Simulation summary

formula; symmetry; theory; remark; result
Mg2CuAu9; P4/mmm; r2SCAN; -; bulk modulus B0 135 GPa
KBiBeF₆; P2₁/m; r²SCAN shifted to the HSE06 gap + SOC; -; "RI (λ = 589 nm, ⊥ ab plane) 1.61; refractive index at 589 nm for light polarized along a 1.61; refractive index n along [010] at λ = 589 nm 1.63"
LaNiZn; C2/m; r2SCAN; -; "unsigned quadrupole coupling constant (QCC) of Ni 35.9 MHz; highest Ni NQR frequency 18.3 MHz; zinc electric field gradient (Vzz) 5.56 ×10²¹ V/m²; zinc electric field gradient (EFG) asymmetry parameter 0.77; unsigned quadrupole coupling constant (QCC) of Zn 16.4 MHz; highest Zn NQR frequency 4.51 MHz"
MnVO₄; C2/c; r²SCAN+U; -; "shear modulus 50 GPa; Young's modulus E 122 GPa"
a-Al₂₃.₆Hf₁₈.₅O₂₉N₂₉; -; r²SCAN+rVV10; a learned potential made the glass; "specific heat capacity in the harmonic approximation at 500 K 0.445 J/g·K; specific heat capacity in the harmonic approximation at 600 K 0.465 J/g·K"
ScIr2Ga2; P4/mbm; r2SCAN; -; net spin moment 0.05 μB/atom
KSr₂O₆I; R-3; HSE06; -; calculated band gap 4.69 eV
CuZnMnSnSe4; I-4; r²SCAN+rVV10; -; "energy above the convex hull 99 meV per atom; atomization energy per atom 3.47 eV/atom; mass density 5.23 g/cm3; formation energy per atom including spin-orbit coupling -0.528 eV/atom"